First-principles data

With RPBE, we obtain for intermetallic In5Sn2Bi5(31-3) surface (No. 12) (remark: on (31−3), C nearest to In, O to In and Sn) a dissociative chemisorption energy of CO2 with fragments on neighbouring sites at the RPBE level of 1.17 eV.